r²SCAN predicts that Li4BaS3 in I-42m has a magnetic moment of 0.00 μB/atom.
r2SCAN+D4 gives GaPBr4Cl4 in P-4m2 a magnetic moment of 0.00 μB/atom.